Simulation summary

Q: What does vdW-DF-cx give for TaNbN2 in Pmma?
A: The volume of the unit cell is 85.06 Å³, the number of atoms in the cell is 8 and the volume per atom is 10.63 Å³.